With r2SCAN, we obtain for Ba2Cu2TeSF2 [P4mm] (remark: has imaginary modes; without LO-TO splitting) a top zone-centre optical mode of 279 cm-1. Calculations on Ba2MgBi2 [Ibam, no. 72] with HSE06 + spin-orbit coupling yield a 300 K conductivity-to-relaxation-time ratio (undoped) of 7.7e-05 ×10¹⁸ per Ω m s, a 600 K conductivity-to-relaxation-time ratio (undoped) of 0.031 ×10¹⁸ per Ω m s and a 900 K conductivity-to-relaxation-time ratio (undoped) of 0.31 ×10¹⁸ per Ω m s. With r2SCAN, we obtain for VPd5 [Cmmm, no. 65] a largest spin magnetic moment in an atom-centered sphere of 1.59 Bohr magnetons. With r²SCAN+rVV10, we obtain for a Nb3B4(001)/trigonal La2O3(0001) stack a closest atomic contact across the interface of 2.10 Å and an interfacial dipole of 1.36 eV.